First-principles data

At the r2SCAN+U level, Sr8Fe8O23 [I4/mmm] shows a shear modulus of 88 GPa and a Young's modulus of elasticity of 223 GPa.
According to r2SCAN+rVV10, CrPSeS3 [C2/m] has a shear modulus of 20.7 GPa, a Young's modulus of elasticity of 51.2 GPa, a Poisson's ratio (μ) of 0.23, a crystal density of 3.42 g/cm3, an incompressibility K of 26.2 GPa and an elastic anisotropy index Aᵁ of 3.7.
According to DFT-r2SCAN, monoclinic MgTeO4 [P2/c] has a shear modulus of 85 GPa and a Young's modulus of elasticity of 213 GPa.
According to r2SCAN+U, Suzuki phase Na6MnCl8 has a shear modulus of 14.7 GPa, a Young's modulus of elasticity of 36.6 GPa, a Poisson's ratio (μ) of 0.24, a crystal density of 2.27 g/cm3, an incompressibility K of 23.7 GPa and an elastic anisotropy index Aᵁ of 0.23.
According to r2SCAN+rVV10, tetragonal AuSn5Sb4 (gold tin antimonide) [I4/mmm] has a shear modulus of 24.3 GPa, a Young's modulus of elasticity of 64.6 GPa, a Poisson's ratio (μ) of 0.33, a crystal density of 7.78 g/cm3, an incompressibility K of 63.1 GPa and an elastic anisotropy index Aᵁ of 3.4.
According to r2SCAN+rVV10, rhombohedral Ti2PS2 [R-3m] has a shear modulus of 35.2 GPa, a Young's modulus of elasticity of 87.3 GPa, a Poisson's ratio (μ) of 0.24, a crystal density of 3.57 g/cm3, an incompressibility K of 48.2 GPa and an elastic anisotropy index Aᵁ of 2.8.
According to DFT-r2SCAN, Li4OsH6 [R-3c] has a shear modulus of 23.6 GPa, a Young's modulus of elasticity of 49.8 GPa, a Poisson's ratio (μ) of 0.06, a crystal density of 3.80 g/cm3, an incompressibility K of 18.7 GPa and an elastic anisotropy index Aᵁ of 1.5.
According to DFT-r2SCAN, orthorhombic Sr-Pt-Au compound Sr6PtAu5 [Cmmm] has a shear modulus of 20.5 GPa, a Young's modulus of elasticity of 53.6 GPa, a Poisson's ratio (μ) of 0.31, a crystal density of 8.74 g/cm3, an incompressibility K of 46.1 GPa and an elastic anisotropy index Aᵁ of 0.01.
According to DFT-r2SCAN, monoclinic YAl7N8 (yttrium aluminum nitride) [Cm] has a shear modulus of 93.1 GPa, a Young's modulus of elasticity of 240 GPa, a Poisson's ratio (μ) of 0.29, a crystal density of 3.59 g/cm3, an incompressibility K of 187 GPa and an elastic anisotropy index Aᵁ of 0.06.
At the DFT-r2SCAN level, tetragonal MoSiO5 [P4/n] shows a shear modulus of 43 GPa and a Young's modulus of elasticity of 94 GPa.
At the DFT-r2SCAN level, LaCo6Si4 [P-6m2] shows a shear modulus of 105 GPa, a Young's modulus of elasticity of 261 GPa, a Poisson's ratio (μ) of 0.25, a crystal density of 7.23 g/cm3, an incompressibility K of 171 GPa and an elastic anisotropy index Aᵁ of 0.05.
According to DFT-r2SCAN, Cu2SiSeS2 [Imm2] has a shear modulus of 36 GPa and a Young's modulus of elasticity of 94 GPa.
At the DFT-r2SCAN level, tetragonal Ba-Sc-Sn compound BaScSn [P4/nmm] shows a shear modulus of 20.2 GPa, a Young's modulus of elasticity of 50.1 GPa, a Poisson's ratio (μ) of 0.24, a crystal density of 4.83 g/cm3, an incompressibility K of 31.9 GPa and an elastic anisotropy index Aᵁ of 0.64.
According to DFT-r2SCAN, monoclinic AgBO2 [Cc] has a shear modulus of 11 GPa and a Young's modulus of elasticity of 29 GPa.
According to DFT-r2SCAN, BaIr3Zn2 [P6/mmm] has a shear modulus of 41.0 GPa, a Young's modulus of elasticity of 113 GPa, a Poisson's ratio (μ) of 0.37, a crystal density of 12.9 g/cm3, an incompressibility K of 150 GPa and an elastic anisotropy index Aᵁ of 1.9.
At the r2SCAN+U level, tetragonal MnRhGeO6 [P42nm] shows a shear modulus of 115 GPa, a Young's modulus of elasticity of 299 GPa, a Poisson's ratio (μ) of 0.30, a crystal density of 6.22 g/cm3, an incompressibility K of 250 GPa and an elastic anisotropy index Aᵁ of 1.8.
According to DFT-r2SCAN, perovskite SrFeO3 has a shear modulus of 105 GPa and a Young's modulus of elasticity of 256 GPa.
According to DFT-r2SCAN, TmNi4P2 [P42/mnm] has a shear modulus of 84.8 GPa, a Young's modulus of elasticity of 221 GPa, a Poisson's ratio (μ) of 0.30, a crystal density of 8.85 g/cm3, an incompressibility K of 188 GPa and an elastic anisotropy index Aᵁ of 0.20.
At the DFT-r2SCAN level, tetragonal La2MgRh4Ge3 (lanthanum magnesium rhodium germanide) [P-4m2] shows a shear modulus of 35.4 GPa, a Young's modulus of elasticity of 97.2 GPa, a Poisson's ratio (μ) of 0.37, a crystal density of 8.21 g/cm3, an incompressibility K of 127 GPa and an elastic anisotropy index Aᵁ of 0.35.
According to DFT-r2SCAN, monoclinic BaYCuS3 (barium yttrium copper sulfide) [P21/m] has a shear modulus of 32.8 GPa, a Young's modulus of elasticity of 82.7 GPa, a Poisson's ratio (μ) of 0.26, a crystal density of 4.40 g/cm3, an incompressibility K of 56.9 GPa and an elastic anisotropy index Aᵁ of 0.29.
At the DFT-r2SCAN level, orthorhombic Y3CrC3 (yttrium chromium carbide) [Cmcm] shows a shear modulus of 69.8 GPa, a Young's modulus of elasticity of 177 GPa, a Poisson's ratio (μ) of 0.26, a crystal density of 5.18 g/cm3, an incompressibility K of 124 GPa and an elastic anisotropy index Aᵁ of 0.29.
At the DFT-r2SCAN level, orthorhombic Zr-Ti-Co compound ZrTi2Co [Cmcm] shows a shear modulus of 41 GPa and a Young's modulus of elasticity of 111 GPa.
According to r2SCAN+U, monoclinic Ag2Zn2Fe(PO4)3 [Cc] has a shear modulus of 44 GPa and a Young's modulus of elasticity of 120 GPa.
At the DFT-r2SCAN level, triclinic Sr3Ga4O9 (strontium gallium oxide) [P-1] shows a shear modulus of 32 GPa and a Young's modulus of elasticity of 84 GPa.
According to DFT-r2SCAN, La2Pt4Ga3P [P-4m2] has a shear modulus of 18.2 GPa, a Young's modulus of elasticity of 52.1 GPa, a Poisson's ratio (μ) of 0.43, a crystal density of 11.3 g/cm3, an incompressibility K of 131 GPa and an elastic anisotropy index Aᵁ of 26.
According to r2SCAN+rVV10, orthorhombic BiMnSn2Se5 (bismuth manganese tin selenide) [Cmc21] has a shear modulus of 9.7 GPa, a Young's modulus of elasticity of 25.4 GPa, a Poisson's ratio (μ) of 0.32, a crystal density of 6.17 g/cm3, an incompressibility K of 22.5 GPa and an elastic anisotropy index Aᵁ of 1.1.
According to r2SCAN+rVV10, tetragonal La3Sb2Te3 [I4/mmm] has a shear modulus of 26 GPa and a Young's modulus of elasticity of 67 GPa.
At the DFT-r2SCAN level, orthorhombic MnGeO4 [Pmn21] shows a shear modulus of 138 GPa and a Young's modulus of elasticity of 349 GPa.
According to r2SCAN+rVV10, tetragonal La2CoZnTe (lanthanum cobalt zinc telluride) [P4/mmm] has a shear modulus of 33.1 GPa, a Young's modulus of elasticity of 84.6 GPa, a Poisson's ratio (μ) of 0.28, a crystal density of 7.03 g/cm3, an incompressibility K of 63.4 GPa and an elastic anisotropy index Aᵁ of 0.48.
According to DFT-r2SCAN, tetragonal Sc4Fe4Ge7 (scandium iron germanide) [I4/mmm] has a shear modulus of 74 GPa and a Young's modulus of elasticity of 182 GPa.
According to DFT-r2SCAN, tetragonal Nb-Mn compound Nb2Mn [I4/mmm] has a shear modulus of 75 GPa and a Young's modulus of elasticity of 202 GPa.
According to DFT-r2SCAN, Ca2RuCu3Ga4 [P-4m2] has a shear modulus of 38.5 GPa, a Young's modulus of elasticity of 101 GPa, a Poisson's ratio (μ) of 0.31, a crystal density of 6.22 g/cm3, an incompressibility K of 88.5 GPa and an elastic anisotropy index Aᵁ of 0.52.